Simulation summary

TaAsPCl13 [Cmc21] was studied in r2SCAN+rVV10, where its conduction-band effective mass along c equals 7.7 m_0.

Ti(SeO3)2 [R3] was studied in r2SCAN+rVV10, where its m_e* in the ab plane equals 5.3 m_0 and its conduction-band effective mass along c equals 4.6 m_0.

AgHoS2 [P43212, #96] was studied in r²SCAN, where its m_e* in the ab plane equals 0.62 m_0 and its conduction-band effective mass along c equals 0.59 m_0.

Within r²SCAN, Na2BiAtO6 [P21/c] is found to have an effective mass of electrons normal to the (100) plane of 0.31 m_0, a b-axis electron effective mass of 0.50 m_0 and a conduction-band effective mass along c of 0.76 m_0.